## MgZnGa (P63/mmc)
DFT-r2SCAN results
unit cell volume (Z = 2): 104.0 Å³

## zinc-blende ZnS (F-43m)
DFT-PBE results
cell volume V (Z = 4): 162.0 Å³
volume per atom: 20.24 Å³

## SrSnS3 (Pnma, #62)
DFT-PBE results
unit cell volume: 489.3 Å³
number of atoms in the cell: 20
volume per atom: 24.46 Å³

## VFe2C (Pna21)
DFT-r2SCAN results
remark: doubtful
unit cell volume (16 atoms): 160.9 Å³